DFT results

| formula | space group | system | functional | remark | result |
|---|---|---|---|---|---|
| Rb3Sc3ZrSe8 | R-3m | - | r²SCAN+rVV10 | - | volume 28.4 Å³/atom |
| B1 barium oxide | - | Ba 3d5/2 level | DFT-HSE06 | - | binding energy from the valence band top 773.63 eV |
| bixbyite indium oxide | Ia-3 | carbon–tungsten complex (CO–WIn) | DFT-r2SCAN | a level of C_O–W_In may be missing | transition level above valence band (+3/+1) 1.00 eV |
| alpha-SrSiO3 | C2/c | - | DFT-r2SCAN | - | distance to the next valence band 0.00 eV |